* tetragonal K2SnCl6 (space group P4/mnc): r²SCAN+rVV10 shifted to the HSE06 gap energy at which direct absorption first reaches 1 per micrometre 4.35 eV, calculated E_onset − E_g 0.32 eV, energy at which direct absorption first reaches 10 per micrometre 4.89 eV, direct absorption coefficient at 589 nm 0.00 per μm, ideal solar cell efficiency for a 0.5 μm thick absorber with direct absorption only 0.0 %
* SbF₅ (antimony pentafluoride) (space group C2/c): r²SCAN+rVV10 shifted to the HSE06 gap energy at which direct absorption first reaches 1 per micrometre 6.69 eV, calculated E_onset − E_g 0.38 eV, energy at which direct absorption first reaches 10 per micrometre 7.12 eV, direct absorption coefficient at 589 nm 0.00 per μm, ideal solar cell efficiency for a 0.5 μm thick absorber with direct absorption only 0.0 %
* SiO₂ (silica) (space group P1̄): r²SCAN shifted to the HSE06 gap energy at which direct absorption first reaches 1 per micrometre 9.18 eV, calculated E_onset − E_g 1.50 eV, energy at which direct absorption first reaches 10 per micrometre 9.53 eV, direct absorption coefficient at 589 nm 0.00 per μm, ideal solar cell efficiency for a 0.5 μm thick absorber with direct absorption only 0.0 %
* phenakite-type FLiBe: r²SCAN shifted to the HSE06 gap energy at which direct absorption first reaches 1 per micrometre 10.27 eV, calculated E_onset − E_g 0.22 eV, energy at which direct absorption first reaches 10 per micrometre 10.78 eV, direct absorption coefficient at 589 nm 0.00 per μm, ideal solar cell efficiency for a 0.5 μm thick absorber with direct absorption only 0.0 %